BaSr3Ag4Sb4 [C2/m] by r2SCAN meta-GGA => conventional cell volume 706.2 Å³, number of atoms in the cell 24